## indium gallium aluminum nitride (InGaAlN<sub>3</sub>) (P3m1)
PET-MAD-S 1.6 (machine-learned potential) results
cell volume: 148.8 Å³
number of atoms in the cell: 12

## Ca<sub>6</sub>CuPdGa<sub>6</sub>Sn<sub>4</sub> (P-62m)
PET-MAD-S 1.6 (machine-learned potential) results
cell volume (18 atoms): 409.9 Å³

## barium aluminum silicide (BaAl<sub>3</sub>Si) (P4/mmm)
DFT-r2SCAN results
cell volume: 231.2 Å³
number of atoms in the cell: 10

## Cd<sub>4</sub>HgSTe<sub>4</sub> (Cm)
PET-OMAD-S (machine-learned potential) results
cell volume: 643.6 Å³
number of formula units Z: 2

## AgCu<sub>2</sub>PSe<sub>4</sub> (I-42m)
r2SCANh results
cell volume: 347.6 Å³
number of atoms in the cell: 16
volume per atom: 21.72 Å³

## alpha-MoB<sub>2</sub>
PET-OMAD-S (machine-learned potential) results
cell volume: 25.89 Å³
number of atoms in the cell: 3

## MgSnTeO<sub>6</sub> (P312)
MACE-MPA-0 (machine-learned potential) results
cell volume (9 atoms): 110.1 Å³

## AlLaSn intermetallic (P6<sub>3</sub>/mmc)
SevenNet-0 (machine-learned potential) results
cell volume: 162.2 Å³
number of atoms in the cell: 6
volume per atom: 27.03 Å³

## BaOBr (C2/m)
r2SCAN+D3(BJ) results
cell volume: 308.3 Å³
number of atoms in the cell: 12
volume per atom: 25.69 Å³

## titanium tin telluride (TiSnTe<sub>4</sub>) (Cmc2<sub>1</sub>)
r2SCAN+rVV10 results
cell volume (24 atoms): 730.4 Å³
volume per atom: 30.43 Å³

## Mg<sub>4</sub>SeTe<sub>3</sub> (I-42m)
HISS+SOC results
cell volume: 504.9 Å³
number of formula units Z: 2

## Ta<sub>4</sub>SiC<sub>2</sub>Sb (P-6m2)
DFT-PBEsol results
cell volume (8 atoms): 115.8 Å³

## ScB<sub>3</sub>S<sub>6</sub> (P31c)
r2SCAN+rVV10 results
cell volume (Z = 2): 396.0 Å³
volume per atom: 19.80 Å³

## indium palladium telluride (InPd<sub>6</sub>Te) (P4/mmm)
DFT-r2SCAN results
cell volume: 130.4 Å³
number of atoms in the cell: 8

## C14 CeOs<sub>2</sub>
DFT-PBE results
cell volume: 221.6 Å³
number of formula units Z: 4

## ytterbium rhodium phosphide (YbRh<sub>6</sub>P<sub>4</sub>) (P-6m2)
DFT-r2SCAN results
cell volume (11 atoms): 154.8 Å³

## AlTiCN (R3m)
DFT-r2SCAN results
cell volume (hexagonal axes, 12 atoms): 113.2 Å³

## GaAlB<sub>2</sub>As<sub>4</sub> (Imm2)
PET-OMat-S (machine-learned potential) results
cell volume (32 atoms): 601.4 Å³

## IrO2 (P42/mnm)
DFT-PBE results
cell volume: 65.22 Å³
number of formula units Z: 2

## titanium niobium aluminum carbide (TiNbAlC) (P6<sub>3</sub>mc)
DFT-r2SCAN results
cell volume (8 atoms): 113.3 Å³
volume per atom: 14.16 Å³

## Li6CdBr8 (Fm-3m)
DFT-PBEsol results
cell volume: 1299 Å³
number of atoms in the cell: 60

## AgGeSiTe<sub>4</sub> (C2)
r2SCAN+rVV10 results
cell volume (Z = 2): 421.1 Å³

## ordered Zr<sub>0.5</sub>Hf<sub>0.5</sub>N (P-6m2)
DFT-PBEsol results
cell volume: 46.32 Å³
number of atoms in the cell: 4

## Mg2Zn2S3Te (P3m1)
PET-MAD-S 1.6 (machine-learned potential) results
cell volume: 186.9 Å³
number of formula units Z: 1

## Na<sub>4</sub>MgAu intermetallic (I422)
DFT-PBEsol results
cell volume: 330.6 Å³
number of atoms in the cell: 12

## magnesium palladium fluoride (MgPdF<sub>4</sub>) (I4/mcm)
DFT-r2SCAN results
cell volume: 270.5 Å³
number of atoms in the cell: 24

## samarium silver selenide (SmAg₃Se₃) (R3̄)
DFT-r2SCAN results
cell volume (hexagonal axes, 42 atoms): 1019 Å³

## Li<sub>4</sub>SbS<sub>2</sub>I<sub>3</sub> (P2<sub>1</sub>)
r2SCAN+D4 results
cell volume: 508.4 Å³
number of formula units Z: 2
volume per atom: 25.42 Å³

## Rb2PdAs2 (Cmcm)
r2SCAN+rVV10 results
cell volume: 599.6 Å³
number of formula units Z: 4

## Cd8O2SeS5 (Pm)
DFT-r2SCAN results
cell volume (Z = 1): 371.9 Å³

## C<sub>3</sub>Si<sub>5</sub> (I-42m)
SCAN+rVV10 results
cell volume: 197.8 Å³
number of atoms in the cell: 16
volume per atom: 12.36 Å³

## rubidium aluminum fluoride (RbAlF<sub>4</sub>) (P4/mmm)
DFT-r2SCAN results
cell volume: 83.88 Å³
number of formula units Z: 1
volume per atom: 13.98 Å³